Computed values

zincblende SiGe by DFT-PBE -> conventional cell volume 175.3 Å³, number of formula units Z 4
Ni2BeSi (space group P21) by DFT-PBE -> conventional cell volume (8 atoms) 82.32 Å³
B2SbAs (space group P-4m2) by r²SCAN+D3(BJ) -> volume of the unit cell (4 atoms) 62.70 Å³
Hf3NiPd2Al3 (space group P-62m) by DFT-r2SCAN -> volume of the conventional unit cell 150.2 Å³, number of atoms in the cell 9
Ba3RuH6O (space group P4/mbm) by DFT-r2SCAN -> unit-cell volume (22 atoms) 319.9 Å³
KYS2 (space group R-3m) by DFT-PBE -> unit cell volume (hexagonal axes, Z = 3) 314.1 Å³
Cd2ZnSeTe2 (space group Cm) by Stillinger-Weber (force field) -> conventional cell volume (Z = 2) 358.5 Å³
TaC (space group P3m1) by DFT-PBEsol -> unit cell volume (10 atoms) 136.4 Å³, volume per atom 13.64 Å³
Cu2ScAlO4 (space group P63/mmc) by DFT-r2SCAN -> volume of the conventional unit cell 167.4 Å³, number of atoms in the cell 16
Cs2TlCu2Cl6 (space group C2/m) by r²SCAN+rVV10 -> unit cell volume (Z = 2) 690.4 Å³, volume per atom 31.38 Å³
LaLuF6 (space group P2/m) by SevenNet-l3i5 (machine-learned potential) -> conventional cell volume 127.1 Å³, number of formula units Z 1
HfSb2 (space group P4/nmm) by optB88-vdW -> cell volume (Z = 2) 148.0 Å³
BePb3S4 (space group I-42m) by PET-OMAD-S (machine-learned potential) -> unit cell volume 448.4 Å³, number of atoms in the cell 16
Ti13P2S27 (space group P3) by HSE06+D3 -> volume of the unit cell (Z = 1) 748.4 Å³, volume per atom 17.82 Å³
WMoB2 (space group Amm2) by DFT-r2SCAN -> unit cell volume 82.56 Å³, number of formula units Z 2
Sn9C (space group Cm) by PET-OMAD-S (machine-learned potential) -> unit cell volume 598.8 Å³, number of formula units Z 2
Sr5Cr5O14 (space group R-3m) by DFT-r2SCAN -> conventional cell volume (hexagonal axes) 901.4 Å³, number of atoms in the cell 72
cinnabar-type CdTe by MACE-MPA-0 (machine-learned potential) -> volume of the unit cell 193.1 Å³, number of atoms in the cell 6
Ag2PdSn (space group P4/mmm) by DFT (LDA) -> unit-cell volume (4 atoms) 66.21 Å³, volume per atom 16.55 Å³
ordered Ga0.5Al1.5O3 (space group Cm) by DFT-PBE -> conventional cell volume (20 atoms) 200.6 Å³, volume per atom 10.03 Å³
Zn4SeS2Te (space group Cm) by DFT-r2SCAN -> volume of the conventional unit cell (16 atoms) 360.3 Å³
ordered PbS0.5Se0.5 (space group R-3m) by DFT-r2SCAN -> unit cell volume (hexagonal axes, 12 atoms) 336.5 Å³
ScInO3 (space group R-3) by DFT-r2SCAN -> unit cell volume (hexagonal axes, Z = 6) 366.3 Å³
Y2Ir6Al3B (space group P-6m2) by PET-OMat-S (machine-learned potential) -> unit-cell volume (Z = 1) 196.1 Å³